Calculations on MnIr (112) (P4/mmm)/CaS (100) (Fm$\bar{3}$m) with r2SCAN+rVV10 yield a minimum interfacial distance of 2.35 Å and an interfacial dipole of 1.44 eV.
Calculations on Au (111) (Fm$\bar{3}$m)/GeTe (11$\bar{2}$0) (R3m) with r2SCAN+rVV10 yield a minimum interfacial distance of 2.54 Å and an interfacial dipole of 0.641 eV.
Calculations on Fm-3m Pt(110) on Pm-3m Ca3BiN(110) with r2SCAN+rVV10 yield a minimum interfacial distance of 2.17 Å.
Calculations on NbP (001) (I4$_1$md)/PaAs (100) (Fm$\bar{3}$m) with r2SCAN+rVV10 yield a minimum interfacial distance of 2.48 Å.
Calculations on Os (0001) (P6$_3$/mmc)/SiC$_2$N$_4$ (111) (Pn$\bar{3}$m) with r2SCAN+rVV10 yield a minimum interfacial distance of 2.17 Å.
Calculations on Cmce Ga(111) on P212121 BaGeO3(001) with r2SCAN+rVV10 yield a minimum interfacial distance of 2.01 Å and an interfacial dipole of 2.13 eV.
With r2SCAN+rVV10, we obtain for P42/mnm IrO2(100) on F-43m BeSe(110) a minimum interfacial distance of 1.49 Å and an interfacial dipole of 0.83 eV.
Calculations on Al (111) (Fm$\bar{3}$m)/Sm$_2$O$_2$S (0001) (P$\bar{3}$m1), fit 2 with r2SCAN+rVV10 yield a minimum interfacial distance of 1.89 Å and an interfacial dipole of 1.70 eV.
With r2SCAN+rVV10, we obtain for ZrB$_{12}$ (111) (Fm$\bar{3}$m)/Mg$_4$Ta$_2$O$_9$ (0001) (P$\bar{3}$c1) a minimum interfacial distance of 1.54 Å and an interfacial dipole of 3.13 eV.
Calculations on MgTi$_2$O$_5$ (001) (Cmcm)/C (110) (Fd$\bar{3}$m) with r2SCAN+rVV10 yield a minimum interfacial distance of 1.42 Å.
Calculations on Fm-3m Pt(110) on R-3m NaInSe2(10-14) with r2SCAN+rVV10 yield a minimum interfacial distance of 2.45 Å and an interfacial dipole of 1.52 eV.
Calculations on YPt$_3$ (100) (Pm$\bar{3}$m)/Sr$_3$Sn$_2$O$_7$ (100) (Cmcm) with r2SCAN+rVV10 yield a minimum interfacial distance of 2.26 Å and an interfacial dipole of 2.62 eV.
With r2SCAN+rVV10, we obtain for Ti$_3$O (10$\bar{1}$0) (P$\bar{3}$1c)/GdGaO$_3$ (110) (Pnma) a minimum interfacial distance of 1.89 Å and an interfacial dipole of -0.47 eV.
With r2SCAN+rVV10, we obtain for ZrSi$_2$ (021) (Cmcm)/CaAgP (10$\bar{1}$0) (P$\bar{6}$2m) a minimum interfacial distance of 2.23 Å and an interfacial dipole of 1.37 eV.
With r2SCAN+rVV10, we obtain for LaB$_6$ (111) (Pm$\bar{3}$m)/Si (111) (Fd$\bar{3}$m) a minimum interfacial distance of 2.11 Å.
With r2SCAN+rVV10, we obtain for Pm-3m ScAl3(110) on F-43m GaAs(110) a minimum interfacial distance of 2.55 Å and an interfacial dipole of -1.31 eV.
Calculations on WC (11$\bar{2}$0) (P$\bar{6}$m2)/ScAlN$_2$ (100) (Pmc2$_1$) [wurtzite (11-20)], fit 2 with r2SCAN+rVV10 yield a minimum interfacial distance of 2.18 Å and an interfacial dipole of 0.257 eV.
Calculations on BaPd (010) (Cmcm)/Y$_2$GeO$_5$ (20$\bar{1}$) (C2/c) with r2SCAN+rVV10 yield a minimum interfacial distance of 2.60 Å and an interfacial dipole of -0.42 eV.
Calculations on Ta (110) (Im$\bar{3}$m)/BaSnO$_3$ (110) (Pm$\bar{3}$m) with r2SCAN+rVV10 yield a minimum interfacial distance of 2.03 Å and an interfacial dipole of 0.601 eV.
Calculations on Fd-3m MgAl2O4(100) on P4mm PbTiO3(100) with r2SCAN+rVV10 yield a minimum interfacial distance of 1.84 Å.
Calculations on ZrSi$_2$ (010) (Cmcm)/SrMnO$_3$ (100) (Pm$\bar{3}$m) with r2SCAN+rVV10 yield a minimum interfacial distance of 2.07 Å and an interfacial dipole of -2.48 eV.
Calculations on SiO$_2$ (101) (P4$_1$2$_1$2)/CaPtF$_6$ (01$\bar{1}$2) (R$\bar{3}$) with r2SCAN+rVV10 yield a minimum interfacial distance of 1.61 Å.
With r2SCAN+rVV10, we obtain for TiN (100) (Fm$\bar{3}$m)/HfO$_2$ (110) (Fm$\bar{3}$m), fit 2 a minimum interfacial distance of 2.01 Å and an interfacial dipole of 0.363 eV.
With r2SCAN+rVV10, we obtain for P63/mmc Ti2AlN(0001) on F-43m GaSb(111)A, fit 2 a minimum interfacial distance of 2.59 Å and an interfacial dipole of 0.879 eV.